Simulation summary

AlBAs$_2$ (P$\bar{4}$m2), +1% biaxial strain in the (001) plane by PBEsol on HSE06 bands + spin-orbit coupling → average hole drift mobility in the plane of strain at 300 K 800.9 cm2/V·s